Simulation summary

r2SCAN with HSE06 band edges predicts that substitutional magnesium on the scandium site in O6ScY3 (R-3) (Wyckoff position 3a (0, 0, 0)) has a PL FWHM (300 K, electron capture, initial charge 0) of 0.66 eV.

r2SCAN+rVV10 with HSE06 band edges predicts that a missing bismuth atom in alpha-Bi2O5Se (Wyckoff 4c, x = 0.38, y = 0.25, z = 0.47) (remark: further charges may be stable) has a PL FWHM (300 K, electron capture, initial charge 0) of 0.82 eV.

HSE06 gives germanium on the arsenic site in chalcopyrite As2GeMg a PL FWHM (300 K, electron capture, initial charge 0) of 0.27 eV.

r2SCAN+rVV10 with HSE06 band edges predicts that substitutional nitrogen on the oxygen site in BrOPr (P4/nmm) has a PL FWHM (300 K, electron capture, initial charge 0) of 0.53 eV.

r2SCAN with HSE06 band edges predicts that substitutional beryllium on the boron site in stillwellite-type BGeLaO5 (P31) has a PL FWHM (300 K, electron capture, initial charge 0) of 0.88 eV.

r2SCAN with HSE06 band edges predicts that substitutional fluorine on the oxygen site in LaMgO6SrTa (Pc) (Wyckoff position 2a (0.0, 0.48, 0.79)) (remark: further charges may be stable) has a free-to-bound emission linewidth at 300 K (hole capture in charge state 0) of 0.70 eV.

r2SCAN with HSE06 band edges gives a missing barium atom in Ba4MgN6Si2 (Fddd) (16g site at (0.12, 0.12, 0.47)) (remark: further charges may be stable) a PL FWHM (300 K, electron capture, initial charge -1) of 0.51 eV.

r2SCAN with HSE06 band edges predicts that substitutional potassium on the barium site in Ba2FO3Sc (I4mm) (Wyckoff position 2a (0, 0, 0)) (remark: further charges may be stable) has a PL FWHM (300 K, electron capture, initial charge 0) of 0.57 eV.

r2SCAN with HSE06 band edges gives substitutional chlorine on the oxygen site in scheelite-type CaO4Se a free-to-bound emission linewidth at 300 K (hole capture in charge state 0) of 0.76 eV.

r2SCAN with HSE06 band edges gives Mn on Cu's site in LaCuSe2 (P21/c) (remark: further charges may be stable) a free-to-bound emission linewidth at 300 K (hole capture in charge state 0) of 0.24 eV.

r2SCAN with HSE06 band edges predicts that substitutional magnesium on the yttrium site in O4SrY2 (Cmcm) has a PL FWHM (300 K, electron capture, initial charge 0) of 0.65 eV.

r2SCAN with HSE06 band edges predicts that substitutional oxygen on the fluorine site in F6TiZn (R-3) has a PL FWHM (300 K, electron capture, initial charge 0) of 0.89 eV.

HSE06 gives ruthenium at an interstitial site in t-O2Zr (remark: further charges may be stable) a PL FWHM (300 K, electron capture, initial charge +3) of 0.65 eV.

r2SCAN+rVV10 with HSE06 band edges predicts that substitutional silicon on the phosphorus site in P4Sr3 (Fdd2) (16b site (0.08, 0.5, 1.0)) has a free-to-bound emission linewidth at 300 K (hole capture in charge state -1) of 0.29 eV.

r2SCAN with HSE06 band edges gives substitutional niobium on the hafnium site in Hf2N2O (I4/mmm) (remark: further charges may be stable) a free-to-bound emission linewidth at 300 K (hole capture in charge state 0) of 0.53 eV.

r2SCAN with HSE06 band edges gives N vacancy in Sr3Co(CN)3 (P63/m) a PL FWHM (300 K, electron capture, initial charge +1) of 0.47 eV.

r2SCAN with HSE06 band edges predicts that substitutional cobalt on the zirconium site in Ca2O4Zr (Pbam) (remark: further charges may be stable) has a free-to-bound emission linewidth at 300 K (hole capture in charge state -2) of 0.63 eV.

r2SCAN with HSE06 band edges gives substitutional chromium on the zinc site in CdHg2S4Zn (I-42m) (remark: further charges may be stable) a PL FWHM (300 K, electron capture, initial charge +2) of 0.36 eV.

r2SCAN with HSE06 band edges gives a missing cadmium atom in ordered Cd0.5Zn0.5S (P-4m2) (remark: further charges may be stable) a PL FWHM (300 K, electron capture, initial charge -1) of 0.37 eV.

r2SCAN with HSE06 band edges gives a hafnium self-interstitial in BaHf2O5 (C2/m) (remark: further charges may be stable) a free-to-bound emission linewidth at 300 K (hole capture in charge state +3) of 0.74 eV.

r2SCAN with HSE06 band edges gives substitutional potassium on the barium site in Ba2Na2O2S4U (P-1) (remark: further charges may be stable) a PL FWHM (300 K, electron capture, initial charge 0) of 0.46 eV.

r2SCAN with HSE06 band edges predicts that an oxygen self-interstitial in kappa-Al2O3 (remark: further charges may be stable) has a free-to-bound emission linewidth at 300 K (hole capture in charge state -1) of 0.98 eV.

r2SCAN with HSE06 band edges gives substitutional carbon on the nitrogen site in Al3N4Y (Cm) (Wyckoff position 2a (0.57, 0, 0.27)) a free-to-bound emission linewidth at 300 K (hole capture in charge state -1) of 0.49 eV.

DD-RSH-CAM predicts that a missing oxygen atom in bromellite (BeO) (remark: further charges may be stable) has a PL FWHM (300 K, electron capture, initial charge +1) of 1.00 eV.